DFT results

- NiPd4AlP in P4/mmm: r²SCAN cell volume per atom 14 Å³ per atom